Computed values

Ag2RuO4 (#62) / r²SCAN / avg. Bader vol. (Ag): 16.6 Å³ / avg. Bader vol. (Ru): 10.6 Å³ / avg. Bader vol. (O): 11.7 Å³
RhIn5 (#140) / r²SCAN / avg. Bader vol. (Rh): 20.7 Å³ / avg. Bader vol. (In): 22.9 Å³
C16H15N3O (#4) / r2SCAN+rVV10 / avg. Bader vol. (C): 10.1 Å³ / avg. Bader vol. (H): 6.3 Å³ / avg. Bader vol. (O): 18.1 Å³ / avg. Bader vol. (N): 13.0 Å³
Fe3VSe4 (#81) / r²SCAN / avg. Bader vol. (Fe): 14.1 Å³ / avg. Bader vol. (V): 11.1 Å³ / avg. Bader vol. (Se): 30.3 Å³
Sr5Ga2Bi6 (#55) / r2SCAN+rVV10 / avg. Bader vol. (Sr): 21.3 Å³ / avg. Bader vol. (Ga): 23.9 Å³ / avg. Bader vol. (Bi): 48.7 Å³
ordered Hf0.5Zr0.5AuGa (#187) / r²SCAN / avg. Bader vol. (Hf): 14.1 Å³ / avg. Bader vol. (Zr): 15.1 Å³ / avg. Bader vol. (Au): 24.1 Å³ / avg. Bader vol. (Ga): 16.3 Å³
CaBeOsO5 (#15) / r²SCAN / avg. Bader vol. (Ca): 11.8 Å³ / avg. Bader vol. (Be): 1.4 Å³ / avg. Bader vol. (Os): 9.8 Å³ / avg. Bader vol. (O): 13.2 Å³
Li2PaPuSe4 (#10) / r²SCAN / avg. Bader vol. (Li): 4.1 Å³ / avg. Bader vol. (Pa): 22.0 Å³ / avg. Bader vol. (Pu): 21.8 Å³ / avg. Bader vol. (Se): 35.2 Å³
BaSc4In5 (#123) / r²SCAN / avg. Bader vol. (Ba): 28.7 Å³ / avg. Bader vol. (Sc): 13.7 Å³ / avg. Bader vol. (In): 33.2 Å³
SrPbF4 (#123) / r²SCAN / avg. Bader vol. (Sr): 16.6 Å³ / avg. Bader vol. (Pb): 20.8 Å³ / avg. Bader vol. (F): 15.4 Å³
LaIn3Te4 (#166) / r2SCAN+rVV10 / avg. Bader vol. (La): 23.8 Å³ / avg. Bader vol. (In): 25.5 Å³ / avg. Bader vol. (Te): 40.9 Å³
TlCdGaF6 (#74) / r²SCAN / avg. Bader vol. (Tl): 31.3 Å³ / avg. Bader vol. (Cd): 14.4 Å³ / avg. Bader vol. (Ga): 6.3 Å³ / avg. Bader vol. (F): 14.3 Å³